First-principles data

| Formula | Space group | Theory | Hole mass (at 6° from c) [m_e] | Hole mass (along b) [m_e] | Hole mass (at 6° from the normal to the bc plane) [m_e] |
|---|---|---|---|---|---|
| Sr2PdUO6 | C2/m | r2SCAN meta-GGA | 1.5 | 2.9 | 8.1 |